First-principles data

We ran derived from HSE06 under pressure (with r2SCAN+rVV10's cells and pressures) on KNaTe (Pnma) and found that its size of the slope of the HSE06 band gap with the logarithm of the volume is 3.31 eV.